First-principles data

monoclinic Te3 Ti1(102̄) surface (P2₁/m, No. 11); r²SCAN+D4; workfunction 4.56 eV
rhombohedral Al3 Se4(0001) surface (R3̄m, No. 166); r²SCAN+rVV10; workfunction 4.60 eV
orthorhombic Ge1 Mn1 Rh1(101) surface (Ima2, No. 46), terminated by 2 Ge over Mn; DFT (r2SCAN); workfunction 4.44 eV
tetragonal N3 Sc1 Zr2(001) surface (I4/mmm, No. 139); DFT (r2SCAN); workfunction 1.87 eV
NdPt2B (P6222), (0001) surface, ending in B over NdPt2; DFT (r2SCAN); workfunction 4.21 eV
tetragonal Eu1 Ge3 Rh1(101) surface (I4mm, No. 107), terminated by Ge over Ge and Rh; DFT (r2SCAN); workfunction 4.67 eV
orthorhombic Ag1 Ca1 Mg4(101) surface (Pmma, No. 51), terminated by half a plane of Mg over Ca; DFT (r2SCAN); workfunction 3.23 eV
orthorhombic Cu1 La2 Pt1(010) surface (Pmc2₁, No. 26), terminated by LaCu over LaCu; DFT (r2SCAN); workfunction 2.69 eV
PtPdTe4, (110) film, about 12 Å thick (on the ordered crystal's own axes); HSEsol (remark: doubtful: this k-mesh is coarse for a metal); workfunction 4.93 eV
tetragonal Si3 Tc5(101) surface (I4/mcm, No. 140); DFT-PBEsol; workfunction 4.88 eV
cubic Ga1 Pd1 V6(210) surface (Pm3̄, No. 200); DFT (r2SCAN); workfunction 4.09 eV
orthorhombic Ge1 Ni1 Pt2(111) surface (Fmmm, No. 69), spin-paired calculation; DFT (r2SCAN); workfunction 5.08 eV
La16Ni8O33 (I-4), (103) surface, ending in 5 O (out of 9 O) over O and O; DFT (r2SCAN); workfunction 4.84 eV
tetragonal Au2 Dy2 In1(201) surface (P4/mbm, No. 127), terminated by Au over Dy; DFT (r2SCAN); workfunction 3.51 eV
cubic Mn1 N1(110) surface (F4̄3m, No. 216); DFT (r2SCAN); workfunction 4.51 eV
orthorhombic Al2 As2 Ga1 P1(001) surface (Immm, No. 71), film thickness 17.0 Å; DFT-PBEsol; workfunction 4.68 eV